Computed values

Q: What does r2SCAN meta-GGA give for La$_2$ZnGe (space group P2$_1$/m)?
A: The inverse volume compressibility is 54.4 GPa.

Q: What does r2SCAN meta-GGA give for Ca$_5$Ta$_4$O$_{15}$ (space group P$\bar{3}$m1)?
A: The inverse volume compressibility is 138 GPa.

Q: What does r2SCAN+U give for tetragonal spinel Mn$_2$FeO$_4$?
A: The inverse volume compressibility is 146 GPa.